Computed values

With r2SCAN, harmonic, we obtain for hexagonal Mg2InN (space group P63/mmc) an upper edge divided by lower edge of the lowest-frequency gap in the r2SCAN phonon spectrum (set to 1 without a gap) of 1.03, a zero-point vibrational energy (ZPVE) from the r2SCAN meta-GGA of 52.1 meV/atom and a vibrational entropy S_vib at 298 K (r2SCAN) of 106.8 J/(mol K).
With PBEsol+DMFT, we obtain for orthorhombic HfFeP (space group Pnma) an electronic specific heat coefficient Cel/T of 7.362 mJ/(mol K²).
Calculations on monoclinic Ni5Pt2 (space group C2/m) with r2SCAN meta-GGA yield an energy above the convex hull of 17 meV/atom, an atomization energy per atom of 5.02 eV atom⁻¹, a total density of states (TDOS) at EF of 1.06 per eV per atom, a Sommerfeld parameter γ from the bare DOS at EF of 17.57 mJ/(mol K²), a crystal density of 13.45 g/cm3 and an energy of formation including the spin-orbit interaction of -0.076 eV atom⁻¹.
Calculations on Fe4RhPt (space group Cmmm) with r2SCAN meta-GGA yield an energy above the convex hull of 15 meV/atom, an atomization energy per atom of 5.17 eV atom⁻¹, a total density of states (TDOS) at EF of 0.72 per eV per atom, a Sommerfeld parameter γ from the bare DOS at EF of 10.14 mJ/(mol K²), a crystal density of 11.07 g/cm3 and an energy of formation including the spin-orbit interaction of -0.206 eV atom⁻¹.